First-principles data

r2SCAN+U run on NaFe3(PO4)3 (C2/c) finished: Bader volume averaged over Na sites = 8.5 Å3, Bader volume averaged over Fe sites = 8.3 Å3, Bader volume averaged over P sites = 2.8 Å3, Bader volume averaged over O sites = 14.1 Å3